Computed values

We ran r2SCAN on Mn2Na4P2O [I4mm] and found that its magnetic moment is 0.00 μB per formula unit.
We ran r2SCAN on VTaAl2N4 [Pmmn] and found that its magnetic moment is 0.00 μB per formula unit.